Calculated properties

Crystal & Space group & System & Theory & Result & observed \\
\hline
tetragonal WSi₂ & - & (101) facet & r2SCAN+rVV10 & workfunction 5.18 eV & WSi2 (I4/mmm): work function = 4.7 eV (approximate mid-value of reported values) \\
triclinic C₁₆H₁₄N₆O & P-1 & - & HSE06 & calculated Eg^dir 4.85 eV; calculated E_gap with SO coupling 4.81 eV & - \\
orthorhombic CsIn₇S₉ & Pmmn & at 600 kelvin & r2SCAN+rVV10 & κph 0.66 W/mK; monoisotopic lattice thermal conductivity 0.66 W/mK; lattice contribution to the thermal conductivity with 100 nm grains 0.61 W/mK; lattice component of thermal diffusivity 0.42 mm²/s; CV per unit volume 1.58 MJ/(m³ K); heat-capacity-weighted anharmonic linewidth (% of frequency) 7.2 & - \\
cubic Fr₂AgBiBr₆ & Fm-3m & - & r2SCAN+rVV10 & E_above_hull 0.0 meV/atom; D_calc 5.77 g/cm^3; formation energy E_f calculated with spin–orbit coupling (SOC) -1.251 eV per atom & - \\